First-principles data

With r²SCAN, we obtain for Sr2ScNi3As4 (P-4m2) an E above hull of 93 meV atom⁻¹, an E_coh of 4.17 eV/atom, a DOS(E_F) of 0.40 per eV per atom, an unrenormalized Sommerfeld coefficient γ_0 of 9.4 mJ/(mol K²) and a theoretical density of 6.16 g/cm^3.
Calculations on orthorhombic Sc2Ni2Ge (#71) (+2% (010) biaxial strain) with PBEsol+DMFT yield a γ of 8.975 mJ/(mol K²).
With r²SCAN, we obtain for hexagonal GeSi (#187) an isochoric heat capacity C_V at T = 50 K of 8.6 J/(mol K), an isochoric heat capacity C_V at T = 100 K of 20.8 J/(mol K), an isochoric heat capacity C_V at T = 200 K of 36.4 J/(mol K), an isochoric heat capacity C_V at T = 298 K of 42.8 J/(mol K), an isochoric heat capacity C_V at T = 600 K of 48.0 J/(mol K) and an isochoric heat capacity C_V at T = 1000 K of 49.2 J/(mol K).
With r2SCAN+rVV10, we obtain for PaHCl (R-3m) an E above hull of 73 meV atom⁻¹, an E_coh of 4.59 eV/atom, a DOS(E_F) of 0.63 per eV per atom, an unrenormalized Sommerfeld coefficient γ_0 of 4.44 mJ/(mol K²), a theoretical density of 8.41 g/cm^3 and a ΔE_f with SOC of -1.095 eV/atom.
With PBEsol+DMFT, we obtain for A15 trimolybdenum silicide (Mo3Si) a γ of 5.184 mJ/(mol K²).
Calculations on Zr2GaP (Cmcm) with r²SCAN yield an E above hull of 0.0 meV atom⁻¹, an E_coh of 5.54 eV/atom, a DOS(E_F) of 0.39 per eV per atom, an unrenormalized Sommerfeld coefficient γ_0 of 3.68 mJ/(mol K²) and a theoretical density of 6.20 g/cm^3.
With r2SCAN+rVV10, we obtain for amorphous Nb47Bi24La15Zn14 oxide (remark: a learned potential made the glass) a vibrational contribution to the entropy at 300 K of 2.80 k_B per atom and an E_ZPE of 62.3 meV atom⁻¹.
With r2SCAN+rVV10, we obtain for orthorhombic gallium bismuthide (GaBi) (#63) an E above hull of 135 meV atom⁻¹, an E_coh of 2.65 eV/atom, a DOS(E_F) of 0.45 per eV per atom, an unrenormalized Sommerfeld coefficient γ_0 of 2.10 mJ/(mol K²), a theoretical density of 8.99 g/cm^3 and a ΔE_f with SOC of 0.136 eV/atom.
Calculations on orthorhombic MnAu3 (#59) with r²SCAN yield an E above hull of 9 meV atom⁻¹, an E_coh of 3.60 eV/atom, a DOS(E_F) of 0.36 per eV per atom, an unrenormalized Sommerfeld coefficient γ_0 of 3.44 mJ/(mol K²), a theoretical density of 15.81 g/cm^3 and a ΔE_f with SOC of -0.240 eV/atom.
Calculations on orthorhombic ScRu2As2 (#69) with PBEsol+DMFT yield a γ of 5.855 mJ/(mol K²).
With r2SCAN+rVV10, we obtain for tetragonal Li3Sr2HgSb4 (#115) an E above hull of 0.0 meV atom⁻¹, an E_coh of 2.87 eV/atom, a DOS(E_F) of 0.08 per eV per atom, an unrenormalized Sommerfeld coefficient γ_0 of 1.8 mJ/(mol K²), a theoretical density of 5.83 g/cm^3 and a ΔE_f with SOC of -0.813 eV/atom.
With r²SCAN, we obtain for tetragonal BaGa4 (#139) an E above hull of 0.0 meV atom⁻¹, an E_coh of 3.19 eV/atom, a DOS(E_F) of 0.25 per eV per atom, an unrenormalized Sommerfeld coefficient γ_0 of 2.90 mJ/(mol K²) and a theoretical density of 6.18 g/cm^3.
Calculations on trigonal NiMnSe2 (#164) with r²SCAN yield an isochoric heat capacity C_V at T = 50 K of 32.0 J/(mol K), an isochoric heat capacity C_V at T = 100 K of 70.0 J/(mol K), an isochoric heat capacity C_V at T = 200 K of 90.8 J/(mol K), an isochoric heat capacity C_V at T = 298 K of 95.6 J/(mol K), an isochoric heat capacity C_V at T = 600 K of 98.8 J/(mol K) and an isochoric heat capacity C_V at T = 1000 K of 99.2 J/(mol K).
Calculations on monoclinic Co3Pt2Cu2 (#12) with PBEsol+DMFT yield a γ of 128.87 mJ/(mol K²).
With r2SCAN+rVV10, we obtain for monoclinic Ca2YScTe4 (#10) an E above hull of 51 meV atom⁻¹, an E_coh of 4.52 eV/atom, a DOS(E_F) of 0.49 per eV per atom, an unrenormalized Sommerfeld coefficient γ_0 of 9.12 mJ/(mol K²), a theoretical density of 5.16 g/cm^3 and a ΔE_f with SOC of -1.639 eV/atom.
With PBEsol+DMFT, we obtain for monoclinic HfMoTa2O8 (#10) ((2,2) superlattice) a γ of 8.05 mJ/(mol K²).
Calculations on NbLiCu4 (F-43m) with PBEsol+DMFT yield a γ of 10.710 mJ/(mol K²).
With r2SCAN+U, we obtain for rhombohedral NiRhF6 (#148) a vibrational entropy S_vib at T = 50 K of 10.4 J/(mol K), a vibrational entropy S_vib at T = 100 K of 42.4 J/(mol K), a vibrational entropy S_vib at T = 200 K of 114.4 J/(mol K), a vibrational entropy S_vib at T = 298 K of 173.6 J/(mol K), a vibrational entropy S_vib at T = 600 K of 297.6 J/(mol K) and a vibrational entropy S_vib at T = 1000 K of 396.0 J/(mol K).
Calculations on hexagonal Ti3Zr (#187) (lattice fixed to that of Sc3Zr) with PBEsol+DMFT yield a γ of 13.520 mJ/(mol K²).
Calculations on SrAu4Si2 (Cmmm) with r²SCAN yield an E above hull of 14 meV atom⁻¹, an E_coh of 3.97 eV/atom, a DOS(E_F) of 0.37 per eV per atom, an unrenormalized Sommerfeld coefficient γ_0 of 6.09 mJ/(mol K²), a theoretical density of 11.42 g/cm^3 and a ΔE_f with SOC of -0.428 eV/atom.
With r2SCAN, harmonic, at constant volume, we obtain for monoclinic IrSi3As3 (#8) a constant-volume heat capacity at 298 K (r2SCAN, harmonic approximation) of 150.5 J/(mol K).
With r²SCAN, we obtain for monoclinic Ca3GaAl3 (#12) an E above hull of 56 meV atom⁻¹, an E_coh of 3.18 eV/atom, a DOS(E_F) of 0.52 per eV per atom, an unrenormalized Sommerfeld coefficient γ_0 of 8.54 mJ/(mol K²) and a theoretical density of 2.53 g/cm^3.
Calculations on tetragonal Hf5Ni2Ir (#140) with r²SCAN yield an E above hull of 41 meV atom⁻¹, an E_coh of 6.54 eV/atom, a DOS(E_F) of 0.94 per eV per atom, an unrenormalized Sommerfeld coefficient γ_0 of 17.68 mJ/(mol K²), a theoretical density of 13.79 g/cm^3 and a ΔE_f with SOC of -0.524 eV/atom.
With r²SCAN, we obtain for hexagonal YAuSn (#186) a vibrational entropy S_vib at T = 50 K of 20.1 J/(mol K), a vibrational entropy S_vib at T = 100 K of 53.1 J/(mol K), a vibrational entropy S_vib at T = 200 K of 98.4 J/(mol K), a vibrational entropy S_vib at T = 298 K of 126.9 J/(mol K), a vibrational entropy S_vib at T = 600 K of 178.5 J/(mol K) and a vibrational entropy S_vib at T = 1000 K of 216.6 J/(mol K).
Calculations on Sc4In3 (R-3) with r²SCAN yield an E above hull of 34 meV atom⁻¹, an E_coh of 3.82 eV/atom, a DOS(E_F) of 0.81 per eV per atom, an unrenormalized Sommerfeld coefficient γ_0 of 13.44 mJ/(mol K²) and a theoretical density of 5.48 g/cm^3.
Calculations on cubic SrCaPdAu (#216) with r²SCAN yield an E above hull of 78 meV atom⁻¹, an E_coh of 3.53 eV/atom, a DOS(E_F) of 0.54 per eV per atom, an unrenormalized Sommerfeld coefficient γ_0 of 5.08 mJ/(mol K²), a theoretical density of 7.27 g/cm^3 and a ΔE_f with SOC of -0.675 eV/atom.
With r²SCAN, we obtain for orthorhombic V12Ga3Si (#47) an E above hull of 31 meV atom⁻¹, an E_coh of 4.63 eV/atom, a DOS(E_F) of 1.19 per eV per atom, an unrenormalized Sommerfeld coefficient γ_0 of 44.6 mJ/(mol K²) and a theoretical density of 6.55 g/cm^3.
With r2SCAN+U, we obtain for trigonal CsFe3(SeO3)2F6 (#164) an isochoric heat capacity C_V at T = 50 K of 85 J/(mol K), an isochoric heat capacity C_V at T = 100 K of 182 J/(mol K), an isochoric heat capacity C_V at T = 200 K of 301 J/(mol K), an isochoric heat capacity C_V at T = 298 K of 360 J/(mol K), an isochoric heat capacity C_V at T = 600 K of 421 J/(mol K) and an isochoric heat capacity C_V at T = 1000 K of 437 J/(mol K).
Calculations on rhombohedral BaVBr6 (#148) with PBEsol+DMFT yield a γ of 73.728 mJ/(mol K²).
Calculations on the tetragonal Hf3Ti2N5(0 0 1) surface (#139) (slab thickness = 11.0 Å) with PBEsol+DMFT yield a γ of 12.13 mJ/(mol K²).
Calculations on monoclinic ZrTi2Cu2Zn2 (#12) with r²SCAN yield an E above hull of 96 meV atom⁻¹, an E_coh of 3.83 eV/atom, a DOS(E_F) of 0.60 per eV per atom, an unrenormalized Sommerfeld coefficient γ_0 of 9.80 mJ/(mol K²) and a theoretical density of 6.86 g/cm^3.
With r²SCAN, we obtain for tetragonal NbRuPtZn (#119) an E above hull of 12 meV atom⁻¹, an E_coh of 5.48 eV/atom, a DOS(E_F) of 0.34 per eV per atom, an unrenormalized Sommerfeld coefficient γ_0 of 3.24 mJ/(mol K²), a theoretical density of 12.64 g/cm^3 and a ΔE_f with SOC of -0.499 eV/atom.